First-principles data

Within r2SCAN meta-GGA, monoclinic SrAuO2 [C2/m] is found to have an rms vibrational amplitude of strontium along a single axis at T = 298 K of 0.096 Å, an rms vibrational amplitude of gold along a single axis at T = 298 K of 0.087 Å and an rms vibrational amplitude of oxygen along a single axis at T = 298 K of 0.097 Å.
Within r2SCAN meta-GGA, Y6As2TeS3 [C2/m] is found to have a DOS at EF with SOC of 0.32 per eV per atom.
Mn2Au (001) deposited on triclinic HfZrO4 (001) [baddeleyite (001)] was studied in r²SCAN+rVV10 with HSE06 band edges (remark: this method failed a lab check: a barrier's change between two metals on one substrate), where its n-type Schottky barrier height equals 1.06 eV and its p-type Schottky barrier height equals 4.30 eV.
Within DFT (PBEsol), Hf2CuPd [Fm-3m] (remark: without LO-TO splitting) is found to have a highest optical phonon frequency at Γ of 141 1/cm.
Within HSE06 hybrid DFT, Ge substituting for Bi in Y2BiO2 [I4/mmm] (1 in 5) is found to have a density of electronic states g(E) within roughly 0.4 eV on either side of the Fermi level of 0.131 states/eV per atom.
Within r2SCAN meta-GGA, tetragonal GdRh2In [P4/mmm] is found to have a DOS(EF) of 0.18 per eV per atom.
Within r²SCAN+rVV10, Ba2Zn2TiN4 [P42/mcm] is found to have a magnetization M of 0.0 μB per atom.
Within r²SCAN shifted to the HSE06 gap, trigonal CuScS2 [P3m1] is found to have a n⊥c (λ = 589 nm) of 3.19 and a refractive index n in the crystallographic c direction at λ = 589 nm of 3.26.